First-principles data

| Formula | Symmetry | Functional | Unit cell volume [Å³] | Number of atoms in the cell |
|---|---|---|---|---|
| MnMo | #221 | r2SCAN meta-GGA | 28.42 | 2 |